First-principles data

compound & space group & case & functional & remark & result \\
\hline
CuTlTe & P-6m2, hexagonal & - & r2SCAN+rVV10 & - & tellurium electric field gradient (V$_{zz}$) -4.87 ×10²¹ V/m²; EFG asymmetry parameter η at the Te site 0.00 \\
Y$_2$GeCl$_2$ & R-3m, rhombohedral & - & r2SCAN+rVV10 & - & exfoliation energy per unit area 12.6 meV Å⁻²; layer exfoliation energy (ΔE$_{exf}$) 36 meV atom⁻¹; interlayer binding energy for an energetically more favourable stacking 13.3 meV Å⁻²; single-layer ionization energy (IE) 4.42 eV \\
α-LiAlH4 & P21/c & electrons & HSE06+SOC & - & (PF/τ)_max (300 K) 13 ×10¹⁰ W/(m K² s); (PF/τ)_max (600 K) 37 ×10¹⁰ W/(m K² s); (PF/τ)_max (900 K) 62 ×10¹⁰ W/(m K² s) \\
AlPd$_4$MgSc$_2$ & R-3m, rhombohedral & - & r2SCAN & - & calculated band gap 0.0 eV \\
HgCs & P-1, triclinic & - & r2SCAN & metallic, and in good metals electrons carry most of the heat & B/G 2.66; longitudinal acoustic velocity 1.40 km/s; transverse wave speed c$_T$ 0.70 km/s; average sound velocity 0.78 km/s; θ$_{Debye}$ 64 K; minimum lattice thermal conductivity κ$_{min}$ 0.12 W/(m·K) \\
PdSbS & Pca2$_1$, orthorhombic & - & r2SCAN & - & spectral position of the reflectivity minimum 480 nm; reflectance R(λ$_{dip}$) 42 % \\
Sr$_2$CN$_2$BrI & Cm, monoclinic & - & LDA & doubtful: it includes the strain energy of another functional's geometry & ΔH$_f$ -1.6 eV atom⁻¹ \\
Cu2MoO6 & C2/m & - & r2SCAN & - & ΔH$_f$ -1.2 eV atom⁻¹ \\
Mo$_3$B$_2$(100)/BeTe(110) interface & - & - & r2SCAN+rVV10 & - & shortest nearest-neighbor distance across the interface 1.92 Å; interfacial dipole shift -0.797 eV \\
KHC$_4$O$_4$F$_2$ & Pbcm, orthorhombic & - & r2SCAN+rVV10 & - & potassium electric field gradient (V$_{zz}$) 1.16 ×10²¹ V/m²; EFG asymmetry parameter η at the K site 0.00; K quadrupolar coupling constant C$_Q$ (absolute value) 1.70 MHz; highest pure quadrupole resonance frequency of potassium 0.848 MHz; hydrogen electric field gradient (V$_{zz}$) -0.41 ×10²¹ V/m²; EFG asymmetry parameter η at the H site 0.71 \\
ZrBaNaF$_7$ & Pnma, orthorhombic & calculated at 300 K & r2SCAN & - & Λ$_{median}$ of heat-carrying phonons 7.2 nm; thermal-conductivity-weighted median phonon group velocity 2.2 km/s; median phonon scattering time for heat-carrying modes 2.7 ps \\
Cu$_2$Ge$_2$AsP$_3$ & C2, monoclinic & - & r2SCAN & - & ε′(633 nm) 1.5; imaginary part of the dielectric function at 633 nm 3.0 \\
AgPt$_6$Mg$_5$ & Immm, orthorhombic & - & r2SCAN & - & reflectivity for light of wavelength 450 nm 55 %; reflectivity for light of wavelength 550 nm 60 %; reflectivity for light of wavelength 633 nm 60 %; reflectivity for light of wavelength 650 nm 60 % \\
K$_3$PoS$_2$ & P-62m, hexagonal & - & r2SCAN+rVV10 & - & net magnetization 0.0 μ_B/atom \\
Cs2O & - & sheet & optB88-vdW & - & ionisation energy 1.5 eV \\
ZrCs$_2$F$_6$ & P-3m1, trigonal & substitutional Er on the Zr site ($\mathrm{Er_{Zr}}$), under the most favorable growth conditions for the defect & r2SCAN with HSE06 band edges & further charges may be stable & charge-state 0 formation energy (E$_F$ at the VB maximum) 0.47 eV; charge-state -1 formation energy (E$_F$ at the VB maximum) 3.87 eV \\
Ru5Ir3 & Pmm2 & - & r2SCAN & metallic, and in good metals electrons carry most of the heat & B/G 1.92; longitudinal acoustic velocity 6.08 km/s; transverse wave speed c$_T$ 3.37 km/s; average sound velocity 3.75 km/s; θ$_{Debye}$ 466 K; minimum lattice thermal conductivity κ$_{min}$ 1.2 W/(m·K) \\
NaSbO3/NaNbO3 on NdGaO3(001) & - & - & a dielectric-dependent hybrid+SOC & this method failed a lab check: barrier for electrons & barrier height for electrons going from the first layer to the second layer 0.606 eV \\
CuIrTa & Imm2, orthorhombic & - & r2SCAN+rVV10 & - & D(E) averaged from about 0.2 eV below to about 0.2 eV above E$_F$ 0.496 states/eV per atom; average Fermi velocity 4.891 10⁵ m/s \\
Zn2Ge3O8 & C2/m & electrons & r2SCAN+SOC & - & (PF/τ)_max (300 K) 2.2 ×10¹⁰ W/(m K² s); (PF/τ)_max (600 K) 6.2 ×10¹⁰ W/(m K² s); (PF/τ)_max (900 K) 11 ×10¹⁰ W/(m K² s) \\
ordered PtSi$_{0.75}$Ge$_{0.25}$ & Pm, monoclinic & uniaxial [001] strain of -2% & r2SCAN & - & first-shell Pt bond distance (max.) 3.017 Å; ⟨ε$_⊥$⟩ 0.710 % \\
K2Np3O8(TeO3)2 & P-1 & - & r2SCAN+U & - & VBM offset between the two spin channels 0.01 eV; spin splitting between the conduction band edges 0.19 eV \\
AgSbF$_6$ & P-31c, trigonal & - & r2SCAN & - & electron effective mass m$_n$* (density of states) 0.62 m_0; conduction band effective density of states N$_c$ at room temperature 1.2e+19 cm⁻³; ΔE to next CB 1.02 eV; hole eff. mass 14 m_0; hole density-of-states effective mass 23 m_0; hole effective density of states (Nv) at room temperature 2.8e+21 cm⁻³ \\
In$_2$Mg$_4$Ac & R-3m, rhombohedral & - & r2SCAN & - & actinium electric field gradient (V$_{zz}$) -2.33 ×10²¹ V/m²; EFG asymmetry parameter η at the Ac site 0.00; indium electric field gradient (V$_{zz}$) 3.53 ×10²¹ V/m²; EFG asymmetry parameter η at the In site 0.00; In quadrupolar coupling constant C$_Q$ (absolute value) 65.8 MHz; highest pure quadrupole resonance frequency of indium 11.0 MHz \\
(010) AlZn$_6$Cu$_6$ surface & Fmm2, orthorhombic & - & r2SCAN & - & work function 4.7 eV \\
Cd$_3$SiO$_5$ & P4/nmm, tetragonal & small hole polaron & r2SCAN & - & polaron stabilization energy 0.40 eV; trap level above the valence band edge 1.26 eV; structural distortion energy ΔE$_{dist}$ 0.86 eV; hopping barrier 0.07 eV \\
Zn$_6$MoTi & P4/mmm, tetragonal & - & r2SCAN & - & partial DOS of Ti 3d states at E$_F$ per eV and Ti atom 1.61; partial DOS of Mo 4d states at E$_F$ per eV and Mo atom 0.55; partial DOS of Zn 3d states at E$_F$ per eV and Zn atom 0.011 \\
NbO2I & Pnma & - & HSE06+SOC & - & intrinsic Seebeck coefficient at 900 K -67 μV/K \\
LuLa$_3$O$_6$ & P3m1, trigonal & under an applied pressure of 20 GPa & PBEsol & - & volume per atom 13 Å3/atom \\
Cu2CoO4 & Fd-3m & - & Boltzmann equation in r2SCAN+U & without scattering by electrons or spins & κ$_{lat}$ anisotropy ratio (max/min) at room temperature from BTE calculations using r2SCAN with a Hubbard U correction 1.00; minimum over directions of the lattice thermal conductivity κ$_l$ at room temperature from Boltzmann transport using r2SCAN with a Hubbard U correction 40.13 W/(m·K); directionally averaged κ$_L$ at room temperature (BTE, r2SCAN+U) 40.13 W/(m·K); mean phonon thermal conductivity κ$_{ph}$ at room temperature and 50 nm grain size calculated using r2SCAN with a Hubbard U correction 11.7 W/(m·K) \\
HfZr4VN6 & P3m1 & - & PBEsol+DMFT & not the ground state & largest persistent d-electron local moment in the paramagnet 1.941 Bohr magnetons; largest instantaneous d-electron local moment 2.432 Bohr magnetons \\
TbB$_4$ & P4/mbm, tetragonal & - & revPBE+D3 & - & effective isotropic shear modulus μ 155 GPa; aggregate Young's modulus 365 GPa; Poisson's ratio of a randomly oriented polycrystal 0.176; elastic tensor component C$_{11}$ 468 GPa; elastic tensor component C$_{12}$ 79.4 GPa; elastic tensor component C$_{13}$ 35.4 GPa \\